DFT results

compound & symmetry & theory & remark & total magnetization per formula unit [Bohr magnetons] \\
\hline
rhombohedral ZnSn(BO3)2 & No. 148 & DFT-r2SCAN & - & 0.00 \\
tetragonal FeIn & No. 123 & DFT-PBEsol & other calculations of this phase find no net moment & 2.01 \\
HgCd4O5 & I4/m & DFT-r2SCAN & - & 0.00 \\
tetragonal FeCo5Ga2 & No. 139 & LDA (VWN) & - & 8.74 \\
orthorhombic Cu2O3 (copper sesquioxide) & No. 65 & DFT-r2SCAN & - & 1.41 \\
tetragonal TiCo4Al3 & No. 139 & DFT-PBEsol & other calculations of this phase find no net moment & 0.90 \\
Na2CdSiSe4 & I-42m & r2SCAN+rVV10 & - & 0.00 \\
hexagonal LiZnGe & No. 187 & r2SCAN+rVV10 & - & 0.00 \\
cubic NiFe & No. 221 & DFT (LDA) & - & 3.37 \\
hexagonal Zr36WAl17C18 & No. 187 & DFT-r2SCAN & the magnetic order is undecided & 0.74 \\
monoclinic Rb3MoO4(OH) & No. 5 & DFT-r2SCAN & - & 0.00 \\
AgSbTe2 & R-3m & DFT-HSE06 & - & 0.00 \\